Task: estimate the r2SCAN meta-GGA result for Pd4Cu3Au [Pmma].
Answer: average interband ε₂ between 800 and 2500 nm 38

Q: What does r2SCAN+rVV10 give for Ge(SO4)2 [C2/m]?
A: The splitting of the top two valence bands is 0.00 eV.

Q: What does r2SCAN+rVV10 shifted to the HSE06 gap give for AuScTe$_2$ [P2$_1$/c, No. 14]?
A: The static index of refraction (electronic only) is 3.42, the high-frequency dielectric constant is 11.7, the n at 589 nm is 4.41, the double refraction at long wavelengths is 0.514, the optical birefringence at 589 nm is 1.088 and the lowest photon energy with direct absorption coefficient α$_{dir}$ ≥ 1 μm⁻¹ is 1.28 eV.

Q: What does HSE06 hybrid DFT give for Al$_4$NAs$_3$ [Amm2, No. 38]?
A: The mean density of states in a window of roughly ±0.2 eV centred on E$_F$ is 0.032 states/eV per atom.

Q: What does HSE06 + spin-orbit coupling give for electrons in the conduction band of CoInTeO$_6$ [P312, No. 149]?
A: The (PF/τ)_max (300 K) is 2.5 ×10¹⁰ W/(m K² s), the (PF/τ)_max (600 K) is 6.6 ×10¹⁰ W/(m K² s) and the (PF/τ)_max (900 K) is 13 ×10¹⁰ W/(m K² s).

Q: What does r2SCAN meta-GGA give for tetragonal PrAu2Si2 [I4/mmm, No. 139]?
A: The absorption cross section per particle volume (C$_{abs}$/V) for a small sphere immersed in water, 400 to 700 nm is 13 μm²/μm³ and the absorption cross section per particle volume (C$_{abs}$/V) for a small sphere immersed in water, 700 to 1350 nm is 6.1 μm²/μm³.

Task: estimate the r2SCAN meta-GGA result for VCu$_2$ [I4/mmm, No. 139].
Answer: wavelength of the reflectance dip 510 nm and R at the reflectance dip 51 %

Q: What does r2SCAN with HSE06's shift give for amorphous Ge$_{23}$S$_{67}$Si$_{10}$ (remark: a learned potential made the glass)?
A: The refractive index n at λ = 1550 nm is 1.979.

Task: estimate the r2SCAN meta-GGA result for HfMo$_2$Mn$_9$ [Cm, No. 8].
Answer: average Bader volume per Hf atom 15.0 Å³, average Bader volume per Mo atom 17.0 Å³ and average Bader volume per Mn atom 13.2 Å³

Q: What does r2SCAN+rVV10 give for CoGeTe$_3$ [R$\bar{3}$, No. 148] (at a temperature of 600 K)?
A: The median v$_g$ of heat-carrying phonons along the direction of lowest κ is 1.3 km/s and the median lifetime of heat-carrying phonons along the direction of lowest thermal conductivity is 55 ps.

Task: estimate the r2SCAN meta-GGA result for strontium monogermanide (SrGe) [Pnma, No. 62].
Answer: ΔH$_f$ -0.71 eV atom⁻¹

Q: What does r2SCAN+rVV10 give for antimony thiophosphate (SbPS$_4$) [P2$_1$/m, No. 11]?
A: The E$_{hull}$ is 78 meV/atom, the E$_{coh}$ per atom is 3.35 eV atom⁻¹, the crystal density is 3.12 g/cm3 and the ΔE$_f$ with SOC is -0.235 eV atom⁻¹.

Q: What does HSE06+D3(BJ) give for tin(IV) sulfide (SnS$_2$) [R$\bar{3}$m, No. 166] (+4.5% strain along the [1$\bar{1}$00] axis, no transverse cell relaxation)?
A: The softest optical mode frequency at q = 0 (negative if unstable) is 25.03 cm^-1.

Task: estimate the r2SCAN meta-GGA result for BaPdAg [P-6m2].
Answer: Ba 5d partial density of states at the Fermi level per eV per Ba atom 0.38, Pd 4d partial density of states at the Fermi level per eV per Pd atom 0.16 and Ag 4d partial density of states at the Fermi level per eV per Ag atom 0.045

Task: estimate the r2SCAN meta-GGA result for Bi2In4S9 [P-3c1].
Answer: G-modulus 24.9 GPa, Young's modulus E 67.3 GPa, Poisson's ratio 0.35, crystal density 5.37 g/cm3, bulk modulus 75.7 GPa and universal anisotropic index 0.06

Task: estimate the vdW-DF3-opt2 result for trirutile-type nickel tantalate.
Answer: theoretical E$_g$ (direct) 1.36 eV